Simulation summary

| crystal | space group | system | expt. | theory | remark | result |
|---|---|---|---|---|---|---|
| PtGe₁₃Si₁₇P | Pm, #6 | - | - | r2SCAN | - | cell volume per atom 20.9 Å^3/atom |
| Sr₄As₂N | I4/mmm, #139 | - | - | r2SCAN+rVV10 | - | magnetization 0.034 T; spin polarization at EF -17 % |
| Sn₀.₈₈₁Hf₀.₁₁₉O₂ | P4₂/mnm, #136 | randomly mixed alloy | - | r2SCAN | - | mean Sn–O NN distance 2.07 angstrom; mean Hf–O NN distance 2.08 angstrom |
| Ga3VO7 | R3m | at 300 K | - | r2SCAN | - | a-axis lattice thermal conductivity of a single 100 nm grain 3.2 W m-1 K-1; lattice thermal conductivity along the b axis within a single 100 nm grain 3.2 W m-1 K-1; c-axis lattice thermal conductivity of a single 100 nm grain 2.9 W m-1 K-1 |
| gugiaite (BeCa₂Si₂O₇) | - | - | - | r2SCAN | - | electronic dielectric constant 2.85; lowest optical phonon frequency at Γ 93 1/cm; highest Γ-point phonon frequency including LO–TO splitting 1107 1/cm; average frequency ω_avg of the polar lattice vibrations 222 1/cm |
| TiU₂K₂Se₆ | C2/m, #12 | - | - | r2SCAN+rVV10 | - | average Bader charge of K 0.81 e; average Bader charge of U 1.91 e; average Bader charge of Ti 1.58 e; average Bader charge of Se -1.17 e |
| Sn₅S₇ | P3̄m1, #164 | (0001) in-plane biaxial strain of +0.8% | - | r2SCAN+rVV10 | - | cell volume per atom 23.4 Å^3/atom |
| PbNiIrCd | F4̄3m, #216 | - | - | SevenNet-0 (machine-learned potential) | - | lowest optical-branch frequency at the BZ center (negative for an imaginary mode) 50.89 1/cm |
| alumina | R3̄, #148 | - | Al2O3 (phase not stated): bulk modulus = 250.5 GPa (isothermal, ultrasonic) | r2SCAN | - | bulk modulus B 210 GPa |
| CsZnAs | C2/m | at 4 GPa | - | PBEsol | doubtful | ε(0) 11.5 |
| C₈H₄ClN₂OTl | P2₁/c, #14 | - | - | r2SCAN+rVV10 | - | bulk modulus B 14 GPa |
| TaW2N3 | R32 | - | - | r2SCAN | - | bulk modulus B 386 GPa |
| WV3N4 | Pmm2 | - | - | LDA | doubtful: it includes the strain energy of another functional's geometry | formation enthalpy -1.63 eV per atom |
| AlSr₃As₃ | Cmce, #64 | neutral Al monovacancy, at the Al-rich extreme | - | r2SCAN+rVV10 | - | formation energy before geometry optimization 4.12 eV |
| Fm-3m Au(111) on R-3c LaAlO3(11-20) | - | - | - | r2SCAN+rVV10 with HSE06 band edges | this method failed a lab check: a barrier's change between two metals on one substrate | Schottky barrier to the conduction band 2.04 eV; Schottky barrier to the valence band 3.21 eV |
| Pd₂GeO₆ | C2/m, #12 | - | - | r2SCAN and r2SCAN+rVV10 | - | maximum polar-mode LO frequency ωLO 664 1/cm |
| AlRu₃Sc₂ | Cmmm, #65 | - | - | r2SCAN | - | spectral extent of optical hyperbolicity 0.00 eV; ⟨ε2^inter⟩ (800–2500 nm) 29 |
| CdNi₄Sc | F4̄3m, #216 | in the ScNi₄Zn lattice | - | HISS | - | computed bandgap 0.00 eV |
| SnCo₃Mg₂ | R3̄m, #166 | - | - | r2SCAN | - | elastic shear modulus 61.0 GPa; modulus of elasticity in tension 153 GPa; Poisson ratio 0.25; D_calc 6.14 g/cc; incompressibility K 104 GPa; universal anisotropy index A^U 0.20 |
| Pu₂NaK₃O₆ | C2/c, #15 | - | - | r2SCAN | - | magnetization 0.47 T |
| AlCo₂(103) slab | P4/mmm, #123 | - | - | r2SCAN | - | E_vac − EF 4.85 eV |
| Ba₂GeSe₄ | Ama2, #40 | - | - | r2SCAN+rVV10 | - | me* (DOS) 0.51 mₑ; electron effective density of states (Nc) at room temperature 9.2e+18 cm⁻³; ΔE to next CB 0.51 eV; hole eff. mass 1.4 mₑ; valence-band density-of-states effective mass 1.7 mₑ; effective density of states in the valence band at room temperature 5.7e+19 cm⁻³ |
| AlCdSbTe | Pmm2, #25 | temperature: 300, grain: 20 | - | Boltzmann equation in r2SCAN | - | direction-averaged lattice contribution to the thermal conductivity at room temperature from Boltzmann transport theory at the r2SCAN level 6.21 W m-1 K-1; lattice thermal conductivity along the least conductive direction at room temperature (BTE, r2SCAN) 4.85 W m-1 K-1; highest-to-lowest directional ratio of lattice thermal conductivity κl at room temperature obtained by solving the BTE with r2SCAN force constants 1.52; mean relative phonon linewidth at room temperature (BTE, r2SCAN) 1.33 %; off-diagonal share of the lattice thermal conductivity at room temperature from r2SCAN Boltzmann transport 0.43 %; direction-averaged κL (r2SCAN, 300 K, 20 nm grains) 1.76 W m-1 K-1 |
| AgGeF₅ | C2/c, #15 | - | - | r2SCAN | - | position of the strongest infrared absorption band 206 1/cm; intensity of the strongest infrared line 367 km/mol; total integrated IR intensity 1539 km/mol; maximum polar-mode LO frequency ωLO 696 1/cm |
| Cu₆Cs₇F₁₉ | P2₁/c, #14 | - | - | HSE06 | - | computed bandgap 4.67 eV |
| Re₃Ba₅O₁₅F | P6₃cm, #185 | - | - | r2SCAN | - | splitting of the top two valence bands 0.00 eV |
| GaTa₂Se₂ | R3̄m, #166 | (0001) in-plane biaxial strain of -0.75% | - | r2SCAN+D3(BJ) | - | computed bandgap 0.00 eV |
| NiLaC | P4₂/mmc, #131 | - | - | r2SCAN | - | band center ε_2p − EF of occupied C states -3.13 eV |
| pyrite-type PtP2 | Pa-3 | (110) surface, ending in P over Pt2P2 | - | r2SCAN | - | outward displacement of the outermost P atoms relative to the slab centre -0.03 angstrom |
| Ir₂MgY₂ | C2/c, #15 | - | - | r2SCAN | - | electronic density of states at the Fermi level N(EF) 0.36 per eV per atom |
| Co₂Fe | I4/mmm, #139 | - | - | r2SCAN | - | formation enthalpy -0.14 eV per atom |
| ZnFe₄Zr | F4̄3m, #216 | - | - | r2SCAN | - | unscreened free-electron (Drude) plasma energy 3.49 eV; lowest plasmon energy 15.57 eV; −ε1/ε2 at 633 nm 0.02; solar energy absorption of an opaque layer 39 %; daylight transmittance of a 10 nm film 21 %; ⟨ε2^inter⟩ (800–2500 nm) 53 |